CsK₂Na₂H₅ (C2/m, monoclinic)
functional: PET-MAD-S 1.6 (machine-learned potential)
volume of the unit cell: 430.7 Å³
number of formula units Z: 2

YIrGe (Pnma, orthorhombic)
functional: r2SCAN
conventional cell volume (12 atoms): 226.1 Å³

alpha-MnTe (P63/mmc)
functional: SevenNet-l3i5 (machine-learned potential)
remark: doubtful: it relaxed to a cell whose proportions differ from the given one's by over 8%
cell volume: 91.30 Å³
number of atoms in the cell: 4

V₄Zn₂O (P4/mmm, tetragonal)
functional: r2SCAN
volume of the conventional unit cell (Z = 1): 92.47 Å³

Th₂SbPTe₂ (P-4m2, tetragonal)
functional: r2SCAN
unit-cell volume (Z = 1): 170.6 Å³
volume per atom: 28.44 Å³

orthorhombic cobalt diselenide
functional: r²SCAN+rVV10
unit cell volume (Z = 2): 103.0 Å³
volume per atom: 17.17 Å³

SrCaGe₂N₂ (P2₁/m, monoclinic)
functional: r2SCAN
volume of the unit cell: 207.1 Å³
number of formula units Z: 2
volume per atom: 17.26 Å³

Y₂Pt₃InSi₄ (P-4m2, tetragonal)
functional: r2SCAN
cell volume V (Z = 1): 179.2 Å³